crystal; space group; case; functional; remark; result
Hf3 O12 Sn1 Sr4; P-1; missing strontium atom, 2i site at (0.5, 0.03, 0.25); r2SCAN with HSE06 band edges; further charges may be stable; "ε(3+/2+) − Ev 0.09 eV; Ec − ε(3+/2+) 5.84 eV; ε(2+/-) − Ev 0.55 eV; Ec − ε(2+/-) 5.38 eV; ε(-/2-) − Ev 1.19 eV; Ec − ε(-/2-) 4.74 eV"
Ag1 Ga1 S2; Pna21; silicon-on-gallium substitution; HSE; -; "ε(+/0) − Ev 2.35 eV; Ec − ε(+/0) 0.03 eV"